According to r2SCAN, hexagonal PrRe$_2$ (space group #194) has a spectral reflectance R(λ) at 450 nm of 58 %, a spectral reflectance R(λ) at 550 nm of 63 %, a spectral reflectance R(λ) at 633 nm of 63 % and a spectral reflectance R(λ) at 650 nm of 63 %.

According to r2SCAN, LaRuGa6 (space group P4/mmm) has a spectral reflectance R(λ) at 450 nm of 52 %, a spectral reflectance R(λ) at 550 nm of 51 %, a spectral reflectance R(λ) at 633 nm of 52 % and a spectral reflectance R(λ) at 650 nm of 52 %.

According to r2SCAN, orthorhombic Ti$_4$ZnBi (space group #65) has a spectral reflectance R(λ) at 450 nm of 50 %, a spectral reflectance R(λ) at 550 nm of 50 %, a spectral reflectance R(λ) at 633 nm of 51 % and a spectral reflectance R(λ) at 650 nm of 50 %.

According to r2SCAN, tetragonal HfZr$_2$TiN (space group #123) has a spectral reflectance R(λ) at 450 nm of 51 %, a spectral reflectance R(λ) at 550 nm of 54 %, a spectral reflectance R(λ) at 633 nm of 54 % and a spectral reflectance R(λ) at 650 nm of 55 %.